Computed values

Q: What does DFT-r2SCAN give for the (010) surface of Ba2V2O7 (P-1) (ending in O over O, O, O and BaO)?
A: The displacement of surface oxygen atoms away from the middle of the slab is 0.05 Å.

Q: What does MS2 give for IrRhAgGa (F-43m) (cell parameters taken from IrRhZnGa)?
A: The N(E) within ~0.2 eV of E_F is 0.881 states/eV per atom and the mean magnitude of the group velocity on the Fermi surface is 3.994 10⁵ m/s.

Q: What does DFT-r2SCAN give for Ti2ZnN MAX phase?
A: The thermal pressure coefficient along the a axis at 300 K is 3.4 MPa/K, the thermal pressure slope ∂P_th/∂T along b at 300 K is 3.4 MPa/K and the temperature derivative of thermal pressure in the c direction at 300 K is 4.1 MPa/K.

Task: estimate the TPSS result for Ti2Pt6B (Fm-3m) (remark: doubtful: it includes the strain energy of another functional's geometry).
Answer: enthalpy of formation -0.57 eV/atom

Q: What does DFT-r2SCAN give for the CuIn5S8 thiospinel (110) surface (terminated by half a layer of In2S4, with CuIn3S4 beneath)?
A: The isotropic surface stress f (tensile positive) is 0.3 N/m.

Q: What does HSE06 with spin–orbit coupling give for bismuth sulphide (Bi2S3) (C2/m)?
A: The Seebeck coefficient at zero doping and 300 K with 1/τ(E) ∝ DOS(E) is -979 μV K⁻¹, the Seebeck coefficient at zero doping and 600 K with 1/τ(E) ∝ DOS(E) is -509 μV K⁻¹ and the Seebeck coefficient at zero doping and 900 K with 1/τ(E) ∝ DOS(E) is -347 μV K⁻¹.

Task: estimate the DFT (LDA) result for Al8Ge (I4/mmm).
Answer: B_0 79 GPa

Task: estimate the r²SCAN, harmonic result for TiNi8Ga3 (Pm).
Answer: highest r2SCAN phonon frequency 293 1/cm, r2SCAN minimum phonon frequency ω_min over cell-doubling modes (< 0 if imaginary) 43 1/cm, upper-to-lower edge frequency ratio of the lowest phonon band gap (r2SCAN, 1 if no gap) 1 and C_V per unit volume at 298 K (r²SCAN, harmonic) 3.34 MJ/(m³·K)